Simulation summary

Q: What does r2SCAN+rVV10 give for tetragonal AgIn$_{4}$AlSe$_{8}$ (silver indium aluminum selenide) (P$\bar{4}$2m) (at 300 K)?
A: The median v$_{g}$ of heat-carrying phonons along the κ$_{max}$ direction is 1.0 km/s and the median relaxation time of heat-carrying phonons along the highest-κ direction is 12 ps.

Q: What does r2SCAN+rVV10 give for Bi2Te3 (R3m) (at 600 K)?
A: The median speed of heat-carrying phonons along the lowest-κ direction is 0.89 km/s and the median heat-carrier lifetime in the least thermally conductive direction is 52 ps.

Task: estimate the r²SCAN result for monoclinic CaAsP (Pm) (at 600 K).
Answer: median speed of heat-carrying phonons along the lowest-κ direction 2.1 km/s and median heat-carrier lifetime in the least thermally conductive direction 7.0 ps

Q: What does r²SCAN give for trigonal AgIrTeO$_{6}$ (P$\bar{3}$1c) (at 300 K)?
A: The median v$_{g}$ of heat-carrying phonons along the κ$_{max}$ direction is 2.0 km/s and the median relaxation time of heat-carrying phonons along the highest-κ direction is 13 ps.

Q: What does r²SCAN give for CuPtPS2 (Cmc21) (at 600 K)?
A: The median v$_{g}$ of heat-carrying phonons along the κ$_{max}$ direction is 2.4 km/s and the median relaxation time of heat-carrying phonons along the highest-κ direction is 18 ps.

Task: estimate the r2SCAN+rVV10 result for monoclinic BaAu$_{2}$GeSe$_{2}$S$_{2}$ (C2) (at 300 K).
Answer: median speed of heat-carrying phonons along the lowest-κ direction 0.82 km/s and median heat-carrier lifetime in the least thermally conductive direction 14 ps

Task: estimate the r²SCAN result for Y2HfO5 (Pnma) (at 300 K).
Answer: median v$_{g}$ of heat-carrying phonons along the κ$_{max}$ direction 2.3 km/s and median relaxation time of heat-carrying phonons along the highest-κ direction 8.3 ps

Task: estimate the r2SCAN+U result for orthorhombic CsVOF$_{3}$ (Pbam) (at 300 K).
Answer: median v$_{g}$ of heat-carrying phonons along the κ$_{max}$ direction 2.0 km/s